r²SCAN+rVV10 predicts that melt-quenched amorphous Te59Ge41 (remark: a learned potential made the glass; this method failed its lab check; its conductivities tend to be low) has an Allen-Feldman thermal conductivity at 600 K of 0.161 W m⁻¹ K⁻¹. r²SCAN+rVV10 gives melt-quenched amorphous TiO2-doped GeO2 (11 mol% TiO2) (remark: a learned potential made the glass; this method failed its lab check; its conductivities tend to be low) an Allen-Feldman thermal conductivity at 600 K of 0.660 W m⁻¹ K⁻¹. r²SCAN+rVV10 predicts that melt-quenched amorphous (Li2O)0.3(GeO2)0.7 (remark: a learned potential made the glass; this method failed its lab check; its conductivities tend to be low) has an Allen-Feldman thermal conductivity at 100 K of 0.423 W m⁻¹ K⁻¹, an Allen-Feldman thermal conductivity at 150 K of 0.580 W m⁻¹ K⁻¹, an Allen-Feldman thermal conductivity at 200 K of 0.684 W m⁻¹ K⁻¹, an Allen-Feldman thermal conductivity at 250 K of 0.755 W m⁻¹ K⁻¹, an Allen-Feldman thermal conductivity at 400 K of 0.868 W m⁻¹ K⁻¹ and an Allen-Feldman thermal conductivity at 500 K of 0.903 W m⁻¹ K⁻¹. r²SCAN+rVV10 gives melt-quenched amorphous Al2O3-CaO (molar ratio 39.9:60.1) (remark: a learned potential made the glass; this method failed its lab check; its conductivities tend to be low) an Allen-Feldman thermal conductivity at 100 K of 0.528 W m⁻¹ K⁻¹, an Allen-Feldman thermal conductivity at 150 K of 0.753 W m⁻¹ K⁻¹, an Allen-Feldman thermal conductivity at 200 K of 0.903 W m⁻¹ K⁻¹, an Allen-Feldman thermal conductivity at 250 K of 1.01 W m⁻¹ K⁻¹, an Allen-Feldman thermal conductivity at 400 K of 1.17 W m⁻¹ K⁻¹ and an Allen-Feldman thermal conductivity at 500 K of 1.22 W m⁻¹ K⁻¹. r²SCAN+rVV10 predicts that melt-quenched amorphous N14Si86 (2.344 g/cc) (remark: a learned potential made the glass; this method failed its lab check; its conductivities tend to be low) has an Allen-Feldman thermal conductivity at 100 K of 0.440 W m⁻¹ K⁻¹, an Allen-Feldman thermal conductivity at 150 K of 0.591 W m⁻¹ K⁻¹, an Allen-Feldman thermal conductivity at 200 K of 0.679 W m⁻¹ K⁻¹, an Allen-Feldman thermal conductivity at 250 K of 0.732 W m⁻¹ K⁻¹, an Allen-Feldman thermal conductivity at 400 K of 0.801 W m⁻¹ K⁻¹ and an Allen-Feldman thermal conductivity at 500 K of 0.820 W m⁻¹ K⁻¹. r²SCAN+rVV10 predicts that melt-quenched amorphous SiO2-P2O5 (molar ratio 85.1:14.9) (remark: a learned potential made the glass; the cells have voids; this method failed its lab check; its conductivities tend to be low) has an Allen-Feldman thermal conductivity at 600 K of 1.00 W m⁻¹ K⁻¹. r²SCAN+rVV10 predicts that melt-quenched amorphous Al42.86N14.29O42.86 (remark: a learned potential made the glass; this method failed its lab check; its conductivities tend to be low) has an Allen-Feldman thermal conductivity at 100 K of 0.577 W m⁻¹ K⁻¹, an Allen-Feldman thermal conductivity at 150 K of 0.937 W m⁻¹ K⁻¹, an Allen-Feldman thermal conductivity at 200 K of 1.22 W m⁻¹ K⁻¹, an Allen-Feldman thermal conductivity at 250 K of 1.42 W m⁻¹ K⁻¹, an Allen-Feldman thermal conductivity at 400 K of 1.77 W m⁻¹ K⁻¹ and an Allen-Feldman thermal conductivity at 500 K of 1.88 W m⁻¹ K⁻¹. r²SCAN+rVV10 gives melt-quenched amorphous Ta2O5-HfO2-TiO2 (molar ratio 53.8:26.2:20) (remark: a learned potential made the glass; this method failed its lab check; its conductivities tend to be low) an Allen-Feldman thermal conductivity at 100 K of 0.359 W m⁻¹ K⁻¹, an Allen-Feldman thermal conductivity at 150 K of 0.484 W m⁻¹ K⁻¹, an Allen-Feldman thermal conductivity at 200 K of 0.576 W m⁻¹ K⁻¹, an Allen-Feldman thermal conductivity at 250 K of 0.645 W m⁻¹ K⁻¹, an Allen-Feldman thermal conductivity at 400 K of 0.765 W m⁻¹ K⁻¹ and an Allen-Feldman thermal conductivity at 500 K of 0.806 W m⁻¹ K⁻¹. r²SCAN+rVV10 gives amorphous Si92H8 at 2.414 g/cm³ (remark: a learned potential made the glass; this method failed its lab check; its conductivities tend to be low) an Allen-Feldman thermal conductivity at 100 K of 0.446 W m⁻¹ K⁻¹, an Allen-Feldman thermal conductivity at 150 K of 0.583 W m⁻¹ K⁻¹, an Allen-Feldman thermal conductivity at 200 K of 0.663 W m⁻¹ K⁻¹, an Allen-Feldman thermal conductivity at 250 K of 0.710 W m⁻¹ K⁻¹, an Allen-Feldman thermal conductivity at 400 K of 0.774 W m⁻¹ K⁻¹ and an Allen-Feldman thermal conductivity at 500 K of 0.790 W m⁻¹ K⁻¹. r²SCAN+rVV10 predicts that amorphous Sb2S3 (remark: a learned potential made the glass; this method failed its lab check; its conductivities tend to be low) has an Allen-Feldman thermal conductivity at 600 K of 0.229 W m⁻¹ K⁻¹. r²SCAN+rVV10 predicts that melt-quenched amorphous As50Se33Ga17 (remark: a learned potential made the glass; this method failed its lab check; its conductivities tend to be low) has an Allen-Feldman thermal conductivity at 600 K of 0.188 W m⁻¹ K⁻¹. r²SCAN+rVV10 gives amorphous Sn65Ge22Zn13 oxide (remark: a learned potential made the glass; this method failed its lab check; its conductivities tend to be low) an Allen-Feldman thermal conductivity at 600 K of 0.813 W m⁻¹ K⁻¹. r²SCAN+rVV10 gives melt-quenched amorphous C5N36Si59 (2.618 g/cc) (remark: a learned potential made the glass; this method failed its lab check; its conductivities tend to be low) an Allen-Feldman thermal conductivity at 600 K of 1.12 W m⁻¹ K⁻¹. r²SCAN+rVV10 predicts that melt-quenched amorphous SnO2-In2O3 (29.9 mol% In2O3, balance SnO2) (remark: a learned potential made the glass; this method failed its lab check; its conductivities tend to be low) has an Allen-Feldman thermal conductivity at 100 K of 0.442 W m⁻¹ K⁻¹, an Allen-Feldman thermal conductivity at 150 K of 0.585 W m⁻¹ K⁻¹, an Allen-Feldman thermal conductivity at 200 K of 0.685 W m⁻¹ K⁻¹, an Allen-Feldman thermal conductivity at 250 K of 0.755 W m⁻¹ K⁻¹, an Allen-Feldman thermal conductivity at 400 K of 0.863 W m⁻¹ K⁻¹ and an Allen-Feldman thermal conductivity at 500 K of 0.895 W m⁻¹ K⁻¹. r²SCAN+rVV10 gives melt-quenched amorphous Nb2O5-SiO2 (molar ratio 37.9:62.1) (remark: a learned potential made the glass; the cells have voids; this method failed its lab check; its conductivities tend to be low) an Allen-Feldman thermal conductivity at 600 K of 0.825 W m⁻¹ K⁻¹. r²SCAN+rVV10 predicts that melt-quenched amorphous Si0.59C0.07H0.34 (2.000 g/cc) (remark: a learned potential made the glass; the alloy has partly unmixed; this method failed its lab check; its conductivities tend to be low) has an Allen-Feldman thermal conductivity at 600 K of 0.575 W m⁻¹ K⁻¹. r²SCAN+rVV10 gives melt-quenched amorphous HfO2-La2O3-SrO-SiO2 (molar ratio 64.4:13:12.4:10.2) (remark: a learned potential made the glass; this method failed its lab check; its conductivities tend to be low) an Allen-Feldman thermal conductivity at 100 K of 0.383 W m⁻¹ K⁻¹, an Allen-Feldman thermal conductivity at 150 K of 0.508 W m⁻¹ K⁻¹, an Allen-Feldman thermal conductivity at 200 K of 0.599 W m⁻¹ K⁻¹, an Allen-Feldman thermal conductivity at 250 K of 0.664 W m⁻¹ K⁻¹, an Allen-Feldman thermal conductivity at 400 K of 0.765 W m⁻¹ K⁻¹ and an Allen-Feldman thermal conductivity at 500 K of 0.796 W m⁻¹ K⁻¹. r²SCAN+rVV10 predicts that melt-quenched amorphous SnO2-Al2O3-In2O3-ZnO (molar ratio 52.6:16.7:11.5:19.2) (remark: a learned potential made the glass; this method failed its lab check; its conductivities tend to be low) has an Allen-Feldman thermal conductivity at 100 K of 0.406 W m⁻¹ K⁻¹, an Allen-Feldman thermal conductivity at 150 K of 0.553 W m⁻¹ K⁻¹, an Allen-Feldman thermal conductivity at 200 K of 0.659 W m⁻¹ K⁻¹, an Allen-Feldman thermal conductivity at 250 K of 0.735 W m⁻¹ K⁻¹, an Allen-Feldman thermal conductivity at 400 K of 0.856 W m⁻¹ K⁻¹ and an Allen-Feldman thermal conductivity at 500 K of 0.893 W m⁻¹ K⁻¹. r²SCAN+rVV10 predicts that amorphous Ge21Sb10Se60Te9 (remark: a learned potential made the glass; this method failed its lab check; its conductivities tend to be low) has an Allen-Feldman thermal conductivity at 600 K of 0.136 W m⁻¹ K⁻¹. r²SCAN+rVV10 gives melt-quenched amorphous As43Te32Se25 (remark: a learned potential made the glass; this method failed its lab check; its conductivities tend to be low) an Allen-Feldman thermal conductivity at 600 K of 0.133 W m⁻¹ K⁻¹. r²SCAN+rVV10 predicts that melt-quenched amorphous Te47Sb32As21 (remark: a learned potential made the glass; this method failed its lab check; its conductivities tend to be low) has an Allen-Feldman thermal conductivity at 100 K of 0.148 W m⁻¹ K⁻¹, an Allen-Feldman thermal conductivity at 150 K of 0.154 W m⁻¹ K⁻¹, an Allen-Feldman thermal conductivity at 200 K of 0.156 W m⁻¹ K⁻¹, an Allen-Feldman thermal conductivity at 250 K of 0.157 W m⁻¹ K⁻¹, an Allen-Feldman thermal conductivity at 400 K of 0.158 W m⁻¹ K⁻¹ and an Allen-Feldman thermal conductivity at 500 K of 0.158 W m⁻¹ K⁻¹. r²SCAN+rVV10 gives amorphous Hf88Ba12 oxynitride with 41% N (remark: a learned potential made the glass; this method failed its lab check; its conductivities tend to be low) an Allen-Feldman thermal conductivity at 100 K of 0.371 W m⁻¹ K⁻¹, an Allen-Feldman thermal conductivity at 150 K of 0.492 W m⁻¹ K⁻¹, an Allen-Feldman thermal conductivity at 200 K of 0.585 W m⁻¹ K⁻¹, an Allen-Feldman thermal conductivity at 250 K of 0.654 W m⁻¹ K⁻¹, an Allen-Feldman thermal conductivity at 400 K of 0.768 W m⁻¹ K⁻¹ and an Allen-Feldman thermal conductivity at 500 K of 0.803 W m⁻¹ K⁻¹. r²SCAN+rVV10 gives amorphous Ge44In11Se27Te18 (remark: a learned potential made the glass; this method failed its lab check; its conductivities tend to be low) an Allen-Feldman thermal conductivity at 600 K of 0.197 W m⁻¹ K⁻¹. r²SCAN+rVV10 gives melt-quenched amorphous Al2O3-SiO2-P2O5 (molar ratio 43.7:41.3:15.1) (remark: a learned potential made the glass; this method failed its lab check; its conductivities tend to be low) an Allen-Feldman thermal conductivity at 600 K of 1.20 W m⁻¹ K⁻¹. r²SCAN+rVV10 predicts that melt-quenched amorphous TiO2-Al2O3 (molar ratio 69.3:30.7) (remark: a learned potential made the glass; this method failed its lab check; its conductivities tend to be low) has an Allen-Feldman thermal conductivity at 100 K of 0.539 W m⁻¹ K⁻¹, an Allen-Feldman thermal conductivity at 150 K of 0.826 W m⁻¹ K⁻¹, an Allen-Feldman thermal conductivity at 200 K of 1.04 W m⁻¹ K⁻¹, an Allen-Feldman thermal conductivity at 250 K of 1.20 W m⁻¹ K⁻¹, an Allen-Feldman thermal conductivity at 400 K of 1.46 W m⁻¹ K⁻¹ and an Allen-Feldman thermal conductivity at 500 K of 1.55 W m⁻¹ K⁻¹. r²SCAN+rVV10 predicts that melt-quenched amorphous C0.86H0.14 (2.292 g/cc) (remark: a learned potential made the glass; this method failed its lab check; its conductivities tend to be low) has an Allen-Feldman thermal conductivity at 600 K of 2.41 W m⁻¹ K⁻¹. r²SCAN+rVV10 predicts that melt-quenched amorphous Se54As26Ge20 (remark: a learned potential made the glass; this method failed its lab check; its conductivities tend to be low) has an Allen-Feldman thermal conductivity at 600 K of 0.148 W m⁻¹ K⁻¹. r²SCAN+rVV10 gives melt-quenched amorphous Al0.79Hf0.21O0.7N0.6 (remark: a learned potential made the glass; this method failed its lab check; its conductivities tend to be low) an Allen-Feldman thermal conductivity at 100 K of 0.385 W m⁻¹ K⁻¹, an Allen-Feldman thermal conductivity at 150 K of 0.617 W m⁻¹ K⁻¹, an Allen-Feldman thermal conductivity at 200 K of 0.803 W m⁻¹ K⁻¹, an Allen-Feldman thermal conductivity at 250 K of 0.943 W m⁻¹ K⁻¹, an Allen-Feldman thermal conductivity at 400 K of 1.18 W m⁻¹ K⁻¹ and an Allen-Feldman thermal conductivity at 500 K of 1.26 W m⁻¹ K⁻¹. r²SCAN+rVV10 gives melt-quenched amorphous Bi2O3-SiO2-Nb2O5 (molar ratio 59.5:27.6:12.9) (remark: a learned potential made the glass; this method failed its lab check; its conductivities tend to be low) an Allen-Feldman thermal conductivity at 600 K of 0.577 W m⁻¹ K⁻¹.